| compound | space group | theory | remark | ΔH$_{mix}$ relative to AlN (P63mc) and BN (P63mc) [meV atom⁻¹] |
|---|---|---|---|---|
| Al$_3$BN$_4$ | P6$_3$mc, No. 186 | rev-vdW-DF2 | doubtful: it includes the strain energy of another functional's geometry | 170.9 |